HISS predicts that Ag<sub>4</sub>Pb<sub>2</sub>S<sub>2</sub>Te<sub>3</sub>Se (P1) has a cell volume of 361.7 Å³, a number of formula units Z of 1 and a volume per atom of 30.14 Å³.